DFT results

## GePtO₄ (space group #109)
DFT (PBEsol) results
lowest zone-center optical phonon frequency (negative if imaginary): -31.62 1/cm

## rutile molybdenum(IV) oxide (space group #136), O vacancy migration, path: the easiest
r²SCAN+U on a learned potential's paths results
migration energy ΔEm: 1.20 eV

## Ti₃VC₂Sb₂ (space group #156)
PET-OMAD-S (machine-learned potential) results
average volume per atom: 14.1 Å³/atom

## CoPt(001) deposited on Cs₂SnCl₆(100)
r²SCAN+rVV10 with HSE06 band edges results
remark: this method failed a lab check: a barrier's change between two metals on one substrate
electron barrier height: 1.69 eV
hole barrier height: 2.23 eV

## Mg2Ni2H5 (space group P4/mmm)
r2SCAN meta-GGA results
mean Bader charge on magnesium atoms: 1.68 e
mean Bader charge on nickel atoms: -0.28 e
mean Bader charge on hydrogen atoms: -0.56 e

## Ca₄RhO₆ (space group #167)
r2SCAN meta-GGA results
Ca-projected mean phonon frequency: 215 1/cm
Rh-projected mean phonon frequency: 263 1/cm
O-projected mean phonon frequency: 382 1/cm

## Ag₂ZnSnTe₃S (space group #8), electrons
HSE06 + spin-orbit coupling results
maximum power factor per unit relaxation time (PF/τ) at room temperature: 3.4 ×10¹⁰ W/(m K² s)
maximum power factor per unit relaxation time (PF/τ) at 600 K: 12 ×10¹⁰ W/(m K² s)
maximum power factor per unit relaxation time (PF/τ) at 900 K: 23 ×10¹⁰ W/(m K² s)

## Nd4Sb3 (space group I-43d)
r²SCAN+rVV10 results
mean Bader charge on neodymium atoms: 1.32 e
mean Bader charge on antimony atoms: -1.77 e

## Rb₂Li₂GeS₄ (space group #15)
r²SCAN + spin-orbit coupling results
valence-band spin-splitting energy: 0.00 meV
coefficient α of the SOC-induced valence-band spin splitting: 0.00 eV Å
spin-orbit-induced spin splitting in the conduction band: 0.00 meV
spin-splitting parameter α of the conduction band: 0.00 eV Å

## MnPd5Pt6 (space group Immm)
r2SCAN meta-GGA results
d(log moment)/d(log volume): 0.85
bulk modulus B: 217 GPa

## MoNF (space group #186)
r²SCAN+D4 results
E_f: -1.00 eV per atom

## LaHO₂ (space group #11)
DFT (PBEsol) results
average volume per atom: 13.1 Å³/atom

## Ca2InSbP (space group P21/m)
r²SCAN+rVV10 results
unscreened Drude plasma frequency ħω_p: 4.06 eV
smallest principal Drude plasma energy ħω_p: 0.73 eV
lowest volume plasmon energy Ep: 13.42 eV
total solar absorptance of an opaque surface: 49 %
width of the energy range where the principal components of Re ε differ in sign: 0.31 eV

## In₃OCl₇ (space group #156)
r²SCAN+rVV10 results
energy above the ground-state hull: 62 meV atom⁻¹
atomisation energy per atom: 3.28 eV per atom
mass density: 3.87 g/cm3

## Nb₃CrMn₂ (space group #123)
r²SCAN + spin-orbit coupling results
orbital magnetic moment of chromium with spins along c: -0.007 μ_B
μ_orb of Cr (spins ∥ a): -0.005 μ_B
μ_orb of Mn (spins ∥ a): 0.006 μ_B

## Sc₃PdPt₂In₃ (space group #189)
r2SCAN meta-GGA results
Sc 3d PDOS at EF (states/eV/Sc atom): 0.92
Pd 4d PDOS at EF (states/eV/Pd atom): 0.17
Pt 5d PDOS at EF (states/eV/Pt atom): 0.16
In 5s PDOS at EF (states/eV/In atom): 0.027
In 5p PDOS at EF (states/eV/In atom): 0.58

## La₃IrAl₃Si₂ (space group #189)
r2SCAN meta-GGA results
remark: metallic, and in good metals electrons carry most of the heat
bulk modulus divided by modulus of rigidity: 1.78
longitudinal acoustic velocity: 4.83 km s⁻¹
transverse sound velocity: 2.73 km s⁻¹
Debye velocity: 3.04 km s⁻¹
Debye characteristic temperature: 322 K
glass limit of κ_lat: 0.73 W/m-K

## CaIrIn₂ (space group #63)
rSCAN results
electronic DOS in a window of about ±0.2 eV centered on the Fermi energy: 0.452 states/eV per atom

## LiPuBr₅ (space group #15)
r²SCAN+rVV10 results
E_f: -1.56 eV per atom

## Li2BaHfS4 (space group I-42m)
r²SCAN shifted to the HSE06 gap results
RI (long-wavelength limit): 2.15
electronic contribution to the dielectric constant: 4.63
real part of the complex refractive index at 589 nm: 2.24
birefringence in the long-wavelength limit: 0.015
optical birefringence at 589 nm: 0.018
Abbe's number: 18

## BaCuZn₂F₈ (space group #2)
r2SCAN meta-GGA results
elastic modulus c24: -11.0 GPa
elastic modulus c25: 2.5 GPa
elastic modulus c26: -14.2 GPa
elastic modulus c34: -7.4 GPa
elastic modulus c35: -2.8 GPa
elastic modulus c36: -3.3 GPa

## MgZnHg₄Se₄Te₂ (space group #8), at p = 2 GPa
r2SCAN meta-GGA results
lowest zone-center optical phonon frequency (negative if imaginary): 17.04 1/cm

## PbZrO₃ (lead zirconium oxide) (space group #32)
r2SCAN meta-GGA results
E_f: -2.71 eV per atom

## SnPb₂CGe₂ (space group #119), [001]–[110] shear strain: +5.4%
HSE06 hybrid DFT results
lowest zone-center optical phonon frequency (negative if imaginary): 40.31 1/cm

## RaRhF5 (space group Immm)
r2SCAN meta-GGA results
energy above the ground-state hull: 18 meV atom⁻¹
atomisation energy per atom: 4.38 eV per atom
mass density: 6.70 g/cm3
spin-orbit-corrected formation energy per atom: -2.767 eV per atom

## Al₂WO₆ (space group #162), Ru replacing Al
the study of a defect in HSE06 (with r²SCAN's lattice and size correction) results
donor level below the CBM (HSE06): 1.82 eV
defect acceptor charge transition level (CTL) relative to EV from the HSE06 hybrid functional: 2.81 eV
deepest defect level from the nearest band edge (HSE06): 1.82 eV

## AlSb(111)A with a Pt(111) overlayer, fit 4
r²SCAN+rVV10 results
remark: this method failed a lab check: work of separation
work of separation: 3.08 J/m^2

## LaIrGe2Sn (space group I4mm)
HSE06 hybrid DFT results
E_f: -0.73 eV per atom

## BaTbAgS3 (space group C2/m)
r²SCAN+rVV10 results
occupied S 3p band centre relative to the VBM: -2.48 eV

## MgFe₂Ir₄Al (001) surface (space group #99)
r2SCAN meta-GGA results
surface formation energy: 2.22 J/m^2

## VCr₂Ni₉ (space group #123)
r2SCAN meta-GGA results
average volume per atom: 11.0 Å³/atom

## Hf3ZrO8 (space group I-42m)
r2SCAN meta-GGA results
bulk modulus B: 191 GPa